formula  symmetry  method  real dielectric function ε$_1$(633 nm)  imaginary part of the dielectric function at 633 nm
orthorhombic ScAlGe  Cmcm  r²SCAN  3.0  23
tetragonal CaSnP  P4/nmm  r2SCAN+rVV10  7.2  7.8
TmNiB4  Pbam  r²SCAN  3.2  12
tetragonal Sr$_2$RhZn$_3$Ga$_4$  P$\bar{4}$m2  r²SCAN  -15  14